First-principles data

Y3Sc5S8 (R-3m) / r2SCAN meta-GGA / Y 4d electron count per atom (filled states) 2.2 / Sc 3d electron count per atom (filled states) 2.0 / centre of gravity of the occupied Sc 3d states with respect to the Fermi energy -3.46 eV / S 3p electron count per atom (filled states) 4.7 / centre of gravity of the occupied S 3p states with respect to the Fermi energy -5.62 eV
La3IrIn3Sn2 (P-62m) / r2SCAN meta-GGA / La 5d electron count per atom (filled states) 2.2 / centre of gravity of the occupied La 5d states with respect to the Fermi energy -2.32 eV / La 4f electron count per atom (filled states) 0.2 / centre of gravity of the occupied La 4f states with respect to the Fermi energy -1.85 eV / Ir 5d electron count per atom (filled states) 8.0 / centre of gravity of the occupied Ir 5d states with respect to the Fermi energy -2.60 eV